ordered CaZr$_{0.5}$Ti$_{0.5}$O$_{3}$ (space group I4/m) by r²SCAN+rVV10 -> unit cell volume 241.2 Å³, number of atoms in the cell 20
CrPt9Au2 (space group P4/mmm) by r2SCAN meta-GGA (remark: doubtful) -> volume of the unit cell (Z = 1) 185.5 Å³
WC-type MoN by PET-OMAD-S (machine-learned potential) -> cell volume 19.79 Å³, number of formula units Z 1
sodium lithium sulfide (Na$_{3}$LiS$_{4}$) (space group C222) by r2SCAN meta-GGA -> unit cell volume 424.0 Å³, number of formula units Z 2
K$_{2}$SBr$_{3}$Cl$_{3}$ (space group Fmm2) by HSE06 hybrid DFT -> unit cell volume (Z = 4) 1052 Å³, volume per atom 29.22 Å³
Au-Cu-Sn compound AuCuSn$_{2}$ (space group Pmma) by DFT (PBEsol) -> conventional cell volume (Z = 2) 164.2 Å³
Zn2Ge2P3As (space group C2) by SevenNet-l3i5+D3(BJ) (machine-learned potential) -> cell volume 326.8 Å³, number of atoms in the cell 16, volume per atom 20.42 Å³
La-Pd-Bi compound LaPdBi (space group F$\bar{4}$3m) by revPBE -> unit cell volume (Z = 4) 343.4 Å³
niobium oxide (Nb$_{2}$O$_{5}$) (space group Pbam) by DFT (PBEsol) -> cell volume (Z = 2) 241.0 Å³
Cs$_{4}$SSe (space group R$\bar{3}$m) by mBEEF -> volume of the conventional unit cell (hexagonal axes) 884.4 Å³, number of formula units Z 3
Pb2La4I3 (space group P-3m1) by rev-vdW-DF2 -> cell volume V 341.5 Å³, number of atoms in the cell 9, volume per atom 37.94 Å³
NaGe$_{2}$H$_{3}$O$_{5}$ (space group P1) by HSE06 hybrid DFT -> unit-cell volume 153.0 Å³, number of formula units Z 1
Nb$_{4}$CH$_{3}$S$_{8}$ (space group R3m) by vdW-DF3-opt2 -> unit cell volume (hexagonal axes) 870.7 Å³, number of formula units Z 3
cesium bismuth vanadium oxide (CsBi$_{2}$VO$_{6}$) (space group P2$_{1}$/m) by r²SCAN+rVV10 -> unit cell volume 362.8 Å³, number of formula units Z 2
Zn$_{4}$SO$_{3}$ (space group Pm$\bar{3}$m) by DFT (PBEsol) -> cell volume V (Z = 1) 90.30 Å³
ordered In$_{0.5}$Ga$_{0.25}$Al$_{0.25}$P$_{0.75}$As$_{0.25}$ (space group Cm) by OFR2 -> unit cell volume (16 atoms) 372.4 Å³
beryllium mercury sulfide (BeHgS$_{2}$) (space group Pmn2$_{1}$) by PET-OMat-S (machine-learned potential) -> unit cell volume 157.4 Å³, number of atoms in the cell 8
nickel boride (NiB) (space group I4$_{1}$/amd) by PET-OMAD-S (machine-learned potential) -> unit cell volume (16 atoms) 125.7 Å³
Cd$_{3}$SeTe$_{2}$ (space group Imm2) by DFT (PBE) -> volume of the unit cell (Z = 2) 410.4 Å³
ReTe2 (space group R3m) by DFT-LDA -> unit cell volume (hexagonal axes) 218.5 Å³, number of formula units Z 3
titanium tungsten chromium carbide (TiWCrC$_{3}$) (space group P3m1) by r2SCAN meta-GGA -> cell volume V (6 atoms) 59.08 Å³
ordered Cd$_{0.25}$Hg$_{0.25}$Zn$_{0.5}$S (space group P$\bar{4}$2m) by vdW-DF-cx -> unit cell volume (8 atoms) 181.0 Å³, volume per atom 22.63 Å³
CaGeTe$_{2}$ (space group P4/mmm) by MS-PBEl -> cell volume (Z = 1) 120.7 Å³
monoclinic SmPO$_{4}$ by r2SCAN meta-GGA -> volume of the conventional unit cell 285.1 Å³, number of atoms in the cell 24